Task: estimate the r2SCAN shifted to the HSE06 gap result for Cs₂NaAsO₄ (P2₁/m).
Answer: RI at 589 nm (along b) 1.68, principal refractive index at 589 nm (25° from a) 1.69 and refractive index at 23° from [001] at a wavelength of 589 nm 1.70

Q: What does r2SCAN+rVV10 shifted to the HSE06 gap give for YAgMgTe₃ (P2₁/m)?
A: The RI at 589 nm (along b) is 3.76, the principal refractive index at 589 nm (36° from a) is 3.79 and the refractive index at 22° from [001] at a wavelength of 589 nm is 3.90.

Task: estimate the r2SCAN+U shifted to the HSE06 gap result for CoSb₂O₄ (P4₂/m).
Answer: ordinary index no at 589 nm (E ⊥ c) 2.20 and refractive index n in the crystallographic c direction at λ = 589 nm 2.25

Task: estimate the r2SCAN shifted to the HSE06 gap result for LaCuSnS₃ (P2₁/m).
Answer: refractive index at 589 nm for light polarized along a 3.08, RI at 589 nm (along b) 3.39 and n(589 nm, E ⊥ ab) 3.62

Task: estimate the r2SCAN shifted to the HSE06 gap result for Li₃Cu₃MnO₈ (R-3m).
Answer: ordinary index no at 589 nm (E ⊥ c) 2.90 and refractive index n in the crystallographic c direction at λ = 589 nm 2.46

Task: estimate the r2SCAN+rVV10 shifted to the HSE06 gap result for NaIrCl₄ (C2/m).
Answer: principal refractive index at 589 nm (35° from a) 1.97, refractive index at 48° from [001] at a wavelength of 589 nm 2.06 and RI at 589 nm (along b) 2.16

Task: estimate the r2SCAN shifted to the HSE06 gap result for CdSbO2Cl (P21/m).
Answer: index of refraction at 589 nm approximately perpendicular to the bc-plane 2.05, RI at 589 nm (along b) 2.14 and refractive index at 9° from [001] at a wavelength of 589 nm 2.15

Task: estimate the r2SCAN shifted to the HSE06 gap result for Y₂P₄O₁₃ (C222₁).
Answer: refractive index at 589 nm for light polarized along a 1.59, RI at 589 nm (along b) 1.62 and refractive index n in the crystallographic c direction at λ = 589 nm 1.63